orthorhombic Rh2CuNiAl2 (Fmm2, orthorhombic) was studied in DFT-PBEsol, where its unit cell volume equals 362.4 Å³ and its number of formula units Z equals 4.